First-principles data

Calculations on monoclinic BaCoAlO4 [Pm] with r2SCAN+U yield a max. atomic moment of 2.82 Bohr magnetons, a magnetization of 0.00 T and an energy of the lowest non-ferromagnetic order relative to the ferromagnetic state of -98 meV per magnetic atom. Calculations on tetragonal Sr2MnVO6 [I4/mmm] with DFT (r2SCAN) yield a max. atomic moment of 3.17 Bohr magnetons and a magnetization of 0.40 T. Calculations on tetragonal TiNbCo4Al2 [P-4m2] with DFT (PBE) yield a calculated band gap of 0.00 eV. Calculations on orthorhombic RbSnBr3 [Pnma] with r2SCAN+rVV10 yield a heat of formation of -1.31 eV per atom. With hybrid DFT (HSE06), we obtain for triclinic Li2(IO3)2(O2) [P1] a calculated band gap of 3.62 eV. With DFT (r2SCAN), we obtain for monoclinic Lu2MgTiO6 [P21/c] a volume of 10.7 Å3/atom. With DFT (r2SCAN), we obtain for cubic FeRuSi2 [Fm-3m] a density ρ of 7.77 g/cm3, a formation energy with respect to competing phases of 83 meV atom⁻¹, an E_coh of 5.47 eV per atom and a D(EF) of 0.08 per eV per atom. With DFT (r2SCAN), we obtain for hexagonal close-packed Mg (+1.5% biaxial strain parallel to (0001)) an intrinsic resistivity at 300 K of 4.4 μΩ cm. In the lab, unstrained Mg (P63/mmc) shows a resistivity of 4.45 μΩ cm (99% purity).